At the r²SCAN level, rhombohedral ordered Ca<sub>2</sub>Ge<sub>0.5</sub>Si<sub>0.5</sub> (space group R-3m, #166) (temp. 600 K) shows a third-order force as a percentage of the second-order force for classical thermal displacements of 25, a 4ph percentage of the scattering rate of heat-carrying modes of 10 and a percentage contribution of tunneling to thermal conductivity of 12.